Calculated properties

Within PBEsol, Hf2N4NbZr (Cmmm, #65) is found to have a unit cell volume of 180.2 Å³ and a number of atoms in the cell of 16. InS3Si (P-31m, #162) was studied in PET-OMAD-S+D3(BJ) (machine-learned potential), where its volume of the conventional unit cell equals 201.9 Å³ and its number of atoms in the cell equals 10. MgO2Zn (R3m, #160) was studied in r2SCAN+D3(BJ)-ATM, where its volume of the conventional unit cell (hexagonal axes) equals 140.6 Å³, its number of formula units Z equals 3 and its volume per atom equals 11.72 Å³. CrTe2 (Cmcm) was studied in r2SCAN+rVV10, where its cell volume equals 307.4 Å³, its number of formula units Z equals 4 and its volume per atom equals 25.62 Å³. Within MACE-MPA-0 (machine-learned potential), CdFe2Si (P4/mmm, #123) is found to have a volume of the unit cell (4 atoms) of 55.07 Å³ and a volume per atom of 13.77 Å³. O32PdSn7Zn16 (C2/m, #12) was studied in r2SCANh, where its volume of the conventional unit cell (112 atoms) equals 1278 Å³. Zn11InGa (C2/m) was studied in r2SCAN, where its volume of the unit cell (Z = 2) equals 422.2 Å³. Within PET-OMAD-S (machine-learned potential), L12 Al3Zr (Pm-3m, #221) is found to have a cell volume of 67.52 Å³ and a number of atoms in the cell of 4.